| Crystal | Symmetry | System | Theory | Harmonic heat capacity at 298 K by r2SCAN [J/(mol K)] | experiment |
|---|---|---|---|---|---|
| Lu1 P2 Ta1 | P63/mmc, hexagonal | - | r²SCAN, harmonic, at constant volume | 89.2 | - |
| B12 Ta3 W2 | R-3m, rhombohedral | - | r²SCAN, harmonic, at constant volume | 270 | - |
| C54 TiSi2 | - | - | r²SCAN, harmonic, at constant volume | 63.9 | heat capacity 65.49 J/(mol K) (298 K) |
| Ag2 S1 Se2 Sn1 | Cmc21, orthorhombic | element: Ag | r²SCAN+rVV10, harmonic, at constant volume | 142.8 | - |
| Au1 Ba2 Pt1 | Amm2, orthorhombic | - | r²SCAN, harmonic, at constant volume | 98.8 | - |
| ilmenite-type CuVO3 | R-3 | element: Cu | r²SCAN, harmonic, at constant volume | 96.0 | - |
| In2 O6 Sn1 Zn1 | R3, rhombohedral | - | r²SCAN, harmonic, at constant volume | 196 | - |
| Al1 Bi1 O3 | P212121, orthorhombic | - | r²SCAN, harmonic, at constant volume | 92.5 | - |
| Al1 S1 Si8 | P-3m1, trigonal | - | r²SCAN+rVV10, harmonic, at constant volume | 199 | - |
| Mn5 N5 Ni1 | P4/nmm, tetragonal | - | r²SCAN, harmonic, at constant volume | 221 | - |
| Bi2 O1 Sr4 | I4mm, tetragonal | - | r²SCAN+rVV10, harmonic, at constant volume | 168.0 | - |
| As1 O5 Ta1 | C2, monoclinic | - | r²SCAN, harmonic, at constant volume | 125.3 | - |
| Pt1 Te5 | P2/m, monoclinic | - | r²SCAN+rVV10, harmonic, at constant volume | 146.4 | - |
| ScNiH4 | Cmc21 | - | r²SCAN, harmonic, at constant volume | 69.6 | - |
| ZrCuSiAs | P4/nmm | - | r²SCAN, harmonic, at constant volume | 92.0 | - |
| N4 Ti3 Zr1 | Cmmm, orthorhombic | - | r²SCAN, harmonic, at constant volume | 151.2 | - |
| Zr5As2Te4 | C2/m | - | r²SCAN+rVV10, harmonic, at constant volume | 262 | - |
| Hf1 Lu2 O5 | Pnma, orthorhombic | - | r²SCAN, harmonic, at constant volume | 158.4 | - |
| Al4 N4 O1 Zn1 | R3m, rhombohedral | - | r²SCAN, harmonic, at constant volume | 158 | - |
| Ir18 Ni8 Sn1 | Immm, orthorhombic | - | r²SCAN, harmonic, at constant volume | 640 | - |
| Be4 Pd1 Pt1 | Pmn21, orthorhombic | element: Be | r²SCAN, harmonic, at constant volume | 117.6 | - |
| HgZn3Te4 | Pmn21 | - | r²SCAN+rVV10, harmonic, at constant volume | 192.8 | - |
| O12 Sr1 W4 | Im-3m, cubic | - | r²SCAN+rVV10, harmonic, at constant volume | 316 | - |
| Ca1 Pt1 Sb1 Sr2 Te2 | P63/mmc, hexagonal | - | r²SCAN, harmonic, at constant volume | 170.1 | - |
| Zr2AlC MAX phase | P63/mmc, hexagonal | element: Al | r²SCAN, harmonic, at constant volume | 83.6 | - |
| langasite-type Ca3Al3NbSi2O14 | - | - | r²SCAN, harmonic, at constant volume | 393 | - |
| Hf1 Ni1 Si1 | Pnma, orthorhombic | - | r²SCAN, harmonic, at constant volume | 66.6 | - |
| hexagonal WC | - | - | r²SCAN, harmonic, at constant volume | 34.8 | heat capacity 8.53 cal/(mol K) (293 K) |
| Hf2 N4 Zr1 | Cmcm, orthorhombic | - | r²SCAN, harmonic, at constant volume | 132.3 | - |
| MgZr2Ga2 | P4/mbm | - | r²SCAN, harmonic, at constant volume | 116.5 | - |
| C1 N4 Ti5 | I4/m, tetragonal | - | r²SCAN, harmonic, at constant volume | 180 | - |
| Li13Cr3Mn2Si10HF10 | P4/mmm | - | r²SCAN, harmonic, at constant volume | 784 | - |